## Li5TaO5 [C2/m], Zr on Ta's site
the study of a defect in DD-RSH-CAM (with r²SCAN's lattice and size correction) results
defect's donor level by DD-RSH-CAM, below the conduction-band bottom: 5.30 eV
defect's acceptor level by DD-RSH-CAM, above the valence-band top: 2.32 eV
defect's deepest level by DD-RSH-CAM, from the nearer band edge: 2.32 eV

## monoclinic HfO2 [P21/c], interstitial Li
the study of a defect in DD-RSH-CAM (with r²SCAN's lattice and size correction) results
defect's donor level by DD-RSH-CAM, below the conduction-band bottom: 0.73 eV
defect's acceptor level by DD-RSH-CAM, above the valence-band top: 6.26 eV
defect's deepest level by DD-RSH-CAM, from the nearer band edge: 0.73 eV